First-principles data

| crystal | symmetry | method | S_vib(50 K) [J/(mol K)] | S_vib(100 K) [J/(mol K)] | S_vib(200 K) [J/(mol K)] | S_vib(298 K) [J/(mol K)] | S_vib(600 K) [J/(mol K)] | S_vib(1000 K) [J/(mol K)] | expt. |
|---|---|---|---|---|---|---|---|---|---|
| gadolinium thiophosphate (GdPS4) | No. 142 | DFT (r2SCAN) | 19.2 | 57.6 | 123.0 | 171.6 | 267.6 | 342.0 | - |
| Co-Ni compound CoNi2 | No. 71 | DFT (r2SCAN) | 3.0 | 18.3 | 53.7 | 79.8 | 129.6 | 167.4 | - |
| Sr3CaIrO6 | R-3c | DFT (r2SCAN) | 16 | 66 | 170 | 255 | 429 | 565 | - |
| zinc-blende aluminum arsenide (AlAs) | - | DFT (r2SCAN) | 4.4 | 15.2 | 36.6 | 53.0 | 85.6 | 110.6 | standard entropy = 60.2 J/(mol K) (cubic, 298 K) |
| Bi2Te3 | P-3m1 | r²SCAN+rVV10 | 59.5 | 127.0 | 207.5 | 256.5 | 343.0 | 406.5 | Bi2Te3 (trigonal, R-3m): standard entropy = 251 J/(mol K) |
| RbCeS2 | R-3m | r²SCAN+rVV10 | 19.2 | 55.2 | 110.8 | 147.6 | 215.6 | 266.4 | - |
| monoclinic potassium hexabromotellurate (K2TeBr6) | - | r²SCAN+rVV10 | 97.2 | 209.7 | 350.1 | 437.4 | 592.2 | 706.5 | - |
| CaLa2FeO6 (calcium lanthanum iron oxide) | No. 2 | r²SCAN+U | 19 | 61 | 148 | 221 | 375 | 498 | - |